DFT results

Crystal, Symmetry, System, Method, Remark, Result, measured
PtRh₂Te₄, "R3̄m, no. 166", -, r²SCAN+rVV10, -, density 9.33 g/cm3; atomization energy per atom 4.26 eV/atom; D(EF) 0.479 per eV per atom, -
Pb2TeO5, C2/c, temperature: 300, r²SCAN, -, four-phonon (4ph) share of scattering among the phonons responsible for heat transport at 300 K from the Peierls–Boltzmann equation in r2SCAN 16 %; phonon MFP at 50% of cumulative κL at 300 K from the Boltzmann transport equation with r2SCAN 4.4 nm, -
antifluorite disodium telluride, -, at 6 GPa, PBEsol on HSE06 bands+SOC, -, "electron mobility (directional average, 300 K) 243.0 cm² V⁻¹ s⁻¹; isotropically averaged hole mobility (T = 300 K) 11.80 cm² V⁻¹ s⁻¹", -
Pd₃PbBi, "P6̄m2, no. 187", -, r²SCAN+rVV10, -, width of the photon-energy interval showing hyperbolic behaviour 0.00 eV; chroma 4; CIE 1976 lightness (L*) 81; redness (a*) -2; b* 4; minimum plasma frequency over polarization directions 4.72 eV, -
InPb₂Te, "R3̄m, no. 166", "wavelength: 532, thickness: 10", "PBE, for the best-conducting or the mean polarisation", -, lowest plasmon resonance energy (max-conductivity or avg. polarization) 12.55 eV, -
MnSc₂O₄, "Fd3̄m, no. 227", -, r²SCAN+U, -, calculated Eg^dir 3.50 eV, -
tetragonal thallium indium telluride, -, -, HSE, -, calculated electronic band gap 1.16 eV, band gap 0.86 eV (indirect)
Ga-doped Si (2×10¹³ cm⁻³) under +0.32% strain, -, -, effective-mass theory with HSE06 parameters and dopant level, -, EB 46.2 meV, -
cadmium dichloride, "R3̄m, no. 166", -, PBE+D3(BJ), -, softest optical mode frequency at q = 0 (negative if unstable) 124.9 cm-1; average lattice thermal conductivity at 300 K 2.220 W m⁻¹ K⁻¹; in-plane (⊥ c) lattice thermal conductivity at 300 K 2.976 W m⁻¹ K⁻¹, -
BaCd₃O₄, "I4̄2m, no. 121", -, r²SCAN+rVV10, -, formation enthalpy -1.61 eV/atom, -
CaFeSn, "P4/nmm, no. 129", -, r²SCAN, -, formation enthalpy -0.30 eV/atom, -
AlScIn₂N₄, "I4̄m2, no. 119", -, GGA-PBEsol, doubtful, electron effective mass 0.17 mₑ, -